First-principles data

## ruthenium niobium oxide (RuNbO5) (P2_1/c)
r2SCAN+rVV10 results
volume of the unit cell (Z = 4): 321.2 Å³